Simulation summary

1. Cd₃IrO₆ (space group R3̄, rhombohedral): DFT-HSE06 unit cell volume (hexagonal axes) 802.8 Å³, number of formula units Z 6, volume per atom 13.38 Å³
2. alpha-B₂O₃: DFT-r2SCAN unit cell volume 137.1 Å³, number of atoms in the cell 15